First-principles data

Compound & Symmetry & Functional & Result \\
\hline
Zn$_9$Co$_2$Sr & No. 141 & r²SCAN & volume 15.4 Å³/atom \\
SnAg$_2$BeS$_4$ & No. 121 & PET-OMAD-S (machine-learned potential) & lowest optical phonon at the zone centre (negative if imaginary) 57.96 cm⁻¹ \\